Computed values

| compound | space group | theory | magnetic moment [μB/atom] |
|---|---|---|---|
| trigonal strontium plutonium ruthenium oxide SrPuRuO6 | P-31c | r2SCAN+U | 0.00 |
| monoclinic potassium lead uranium selenide K3Pb2USe6 | C2/m | r2SCAN+rVV10 | 0.00 |
| tetragonal intermetallic NbCo2Ir | P4/mmm | r2SCAN | 0.41 |
| orthorhombic yttrium gallium silicide Y2GaSi | Amm2 | r2SCAN | 0.00 |
| CsCoF3 | C2/m | r2SCAN+U | 0.00 |
| tetragonal actinium manganese scandium oxide Ac2MnScO6 | P4/mmm | r2SCAN+U | 0.40 |
| trigonal thallium iron neptunium oxide TlFeNpO6 | P-31c | r2SCAN | 0.00 |
| trigonal lithium calcium oxide Li2CaO2 | P-3m1 | PBE0 | 0.00 |